Calculated properties

phonons alone in PBEsol, with the spins held in order, at 300 K gives Fe₃Pd in No. 225 a phonon-limited electron mean free path at 300 K of 48.1 nm and a resistivity due to electron-phonon scattering at 300 K of 4.18 μΩ·cm.

phonons alone in PBEsol, with the spins held in order, at 300 K gives Fe3B4 in Immm a phonon-limited electron mean free path at 300 K of 4.2 nm and a resistivity due to electron-phonon scattering at 300 K of 41.94 μΩ·cm.